{"formula": "CaPt2Zn5", "sg": "No. 71", "xc": "r2SCAN", "electronic density of states N(E_F) with SO coupling [per eV per atom]": 0.36, "E_coh with spin-orbit coupling [eV atom⁻¹]": 2.96}
{"formula": "Ti5WAl4", "sg": "No. 123", "xc": "r2SCAN", "electronic density of states N(E_F) with SO coupling [per eV per atom]": 0.53, "E_coh with spin-orbit coupling [eV atom⁻¹]": 4.83}
{"formula": "EuPt4Ag", "sg": "No. 216", "xc": "r2SCAN", "electronic density of states N(E_F) with SO coupling [per eV per atom]": 0.97}
{"formula": "Y4Te7", "sg": "No. 111", "xc": "r2SCAN+rVV10", "electronic density of states N(E_F) with SO coupling [per eV per atom]": 0.14}
{"formula": "Ta2MnAl3", "sg": "No. 166", "xc": "r2SCAN", "electronic density of states N(E_F) with SO coupling [per eV per atom]": 0.49, "E_coh with spin-orbit coupling [eV atom⁻¹]": 5.21}
{"formula": "YbGeTe3", "sg": "P-31m", "xc": "r2SCAN+rVV10", "electronic density of states N(E_F) with SO coupling [per eV per atom]": 0.99}
{"formula": "Rh4Pt8In", "sg": "No. 12", "xc": "r2SCAN", "electronic density of states N(E_F) with SO coupling [per eV per atom]": 1.16}